ZrNbCo (Ima2)
functional: r²SCAN
unit cell volume (Z = 4): 199.7 Å³
volume per atom: 16.64 Å³